Simulation summary

According to r2SCAN+rVV10, MgBr2 (magnesium bromide) (P-3m1, #164) has a layer strain upon isolation from the bulk of 0.0 %, a bulk interlayer spacing of 6.26 Å and a shortest interlayer contact of 3.94 Å.
According to r2SCAN+rVV10, Y3TeI7 (P3m1) has a layer strain upon isolation from the bulk of 0.3 %, a bulk interlayer spacing of 6.91 Å and a shortest interlayer contact of 4.19 Å.
According to r2SCAN+rVV10, Na2PdCl6 (sodium palladium chloride) (R-3, #148) has a layer strain upon isolation from the bulk of -0.4 %, a bulk interlayer spacing of 5.37 Å and a shortest interlayer contact of 3.45 Å.
According to r2SCAN+rVV10, Co2VS3 (cobalt vanadium sulfide) (P21/m, #11) has a layer strain upon isolation from the bulk of 0.0 %, a bulk interlayer spacing of 5.68 Å and a shortest interlayer contact of 3.48 Å.